{"formula": "mitrofanovite Pt3Te4", "xc": "r2SCAN, intrinsic part, bands filled at 300 K", "spin Hall conductivity in r2SCAN with the spin along its own flow [ħ/e S/cm]": 128, "spin Hall conductivity in r2SCAN [ħ/e S/cm]": 106}
{"formula": "CoTlTe2", "sg": "No. 164", "xc": "r2SCAN, intrinsic part, bands filled at 300 K", "spin Hall conductivity in r2SCAN with the spin along its own flow [ħ/e S/cm]": 50, "spin Hall conductivity in r2SCAN [ħ/e S/cm]": 72}